CdGeTeO$_{6}$ in P312, trigonal by hybrid DFT (HSE06) => average electron effective mass 0.29 m₀
ordered MgS$_{0.25}$Se$_{0.25}$Te$_{0.5}$ in P3m1, trigonal by DFT (r2SCAN) => average electron effective mass 0.24 m₀
C$_{10}$H$_{13}$N$_{5}$OS in C2, monoclinic by r2SCAN+rVV10 => average electron effective mass 7.50 m₀
K$_{2}$LiVBr$_{6}$ in C2/m, monoclinic by r2SCAN+U+rVV10 => average electron effective mass 7.40 m₀
AgBC$_{4}$N$_{4}$ in P$\bar{4}$3m, cubic by WC => average electron effective mass 2.79 m₀
CaAg$_{2}$PdF$_{6}$ in C2/m, monoclinic by DFT (r2SCAN) => average electron effective mass 14.00 m₀
C6H16O14 in P-1 by r2SCAN+D3(BJ) => average electron effective mass 0.68 m₀
IrF$_{3}$ in R$\bar{3}$c, rhombohedral by DFT (r2SCAN) => average electron effective mass 3.50 m₀